Computed values

Compound  Symmetry  Method  Calculated smallest valence-to-conduction band separation at the same k-point [eV]  Calculated fundamental gap including spin–orbit effects [eV]  Calculated SOC-corrected minimum direct gap [eV]
Hf(SO₄)₂·4H₂O  Fddd  HSE06  6.68  6.65  6.68
W2MoS6  P3m1  HSE06  1.88  1.35  1.65